DFT results

BaP₃ (barium phosphide) [C2/m, monoclinic] / r2SCAN+rVV10 / vibrational entropy (50 K): 14.8 J/(mol K) / vibrational entropy (100 K): 41.6 J/(mol K) / vibrational entropy (200 K): 86.8 J/(mol K) / vibrational entropy (298 K): 120.0 J/(mol K) / vibrational entropy (600 K): 185.2 J/(mol K) / vibrational entropy (1000 K): 235.2 J/(mol K)
Y-Mn-Zn compound YMnZn₁₁ [C2/m, monoclinic] / DFT-r2SCAN / energy above hull: 28 meV/atom / cohesive energy: 2.02 eV/atom / states at Fermi level: 0.22 per eV per atom / unenhanced Sommerfeld coefficient: 6.6 mJ/(mol K²) / density: 7.23 g/cm³
Ta-Ni-Cu-Al compound TaNiCuAl [F-43m, cubic] / PET-OMAD-S (machine-learned potential) / lowest optical phonon at the zone centre (negative if imaginary): 137.4 cm⁻¹ / mean linear thermal expansion coefficient at 300 K: 11.50 10⁻⁶/K / mean Grüneisen parameter at 300 K: 2.064 / heat capacity at constant pressure at 300 K: 95.36 J/(mol K) / entropy at 298.15 K: 137.52 J/(mol K)
LaFe₂Zn₂C (lanthanum iron zinc carbide) [P4/mmm, tetragonal], in the LaRu₂Zn₂C lattice / PBEsol+DMFT / electronic heat capacity coefficient γ: 29.346 mJ/(mol K²)
Ni-Co compound NiCo₅ [P2/m, monoclinic] / PBEsol+DMFT / electronic heat capacity coefficient γ: 87.72 mJ/(mol K²)
Ca2Ir2Si [C2/c] / DFT-r2SCAN / energy above hull: 0.0 meV/atom / cohesive energy: 5.42 eV/atom / states at Fermi level: 0.23 per eV per atom / unenhanced Sommerfeld coefficient: 2.65 mJ/(mol K²) / density: 8.11 g/cm³ / formation energy with spin-orbit coupling: -0.790 eV/atom
W₅TiN₆ (tungsten titanium nitride) [P3m1, trigonal] / PBEsol+DMFT / electronic heat capacity coefficient γ: 12.36 mJ/(mol K²)
ordered CaAuAs₀.₅P₀.₅ [P-6m2, hexagonal] / DFT-r2SCAN / energy above hull: 9 meV/atom / cohesive energy: 3.87 eV/atom / states at Fermi level: 0.03 per eV per atom / unenhanced Sommerfeld coefficient: 0.21 mJ/(mol K²) / density: 7.43 g/cm³ / formation energy with spin-orbit coupling: -1.005 eV/atom